Simulation summary

Compound & Space group & System & Theory & Lowest optical phonon frequency at Γ from r2SCAN+U (negative if imaginary) [cm-1] & Highest zone-centre mode frequency from r²SCAN+U, neglecting LO–TO splitting [cm-1] & Wavenumber of the softest cell-doubling mode from r²SCAN+U (negative when imaginary) [cm-1] & Imaginary soft-mode frequency from r2SCAN with a Hubbard U correction (most negative value, 0 if none) [cm-1] & Upper limit of the r²SCAN+U phonon spectrum [cm-1] & ⟨ω$_{ph}$⟩ (r2SCAN+U) [cm-1] \\
\hline
Y$_3$Cu$_8$MgO$_{16}$ & P1 & element: Mg & r2SCAN+U, harmonic & 112 & 666 & 65 & 0 & 671 & 357 \\